First-principles data

rVV10 gives Mo₃VTe₈ [Pmm2, no. 25] a unit-cell volume (12 atoms) of 317.2 Å³.